Simulation summary

We ran r²SCAN on Ga2NiZn8 (C2/m) and found that its field gradient Vzz (Ni) is 1.41 ×10²¹ V/m², its field gradient's asymmetry (Ni) is 0.65, its quadrupole coupling size (Ni) is 5.53 MHz, its highest NQR line (Ni) is 2.95 MHz, its field gradient Vzz (Ga) is 2.22 ×10²¹ V/m² and its field gradient's asymmetry (Ga) is 0.07.